Simulation summary

r2SCAN+rVV10 run on Ba2AlNbO6 (P4/mmm) finished: volume of the conventional unit cell (10 atoms) = 127.6 Å³, volume per atom = 12.76 Å³
DFT (LDA) run on Ga2SnGeSe2 (R3m) finished: volume of the unit cell (hexagonal axes) = 452.7 Å³, number of atoms in the cell = 18, volume per atom = 25.15 Å³
MACE-MPA-0 (machine-learned potential) run on CoNiAs2 (P-3m1) finished: cell volume = 56.79 Å³, number of atoms in the cell = 4, volume per atom = 14.20 Å³
DFT-PBE run on IrTe (P63/mmc) finished: unit-cell volume (Z = 2) = 82.84 Å³, volume per atom = 20.71 Å³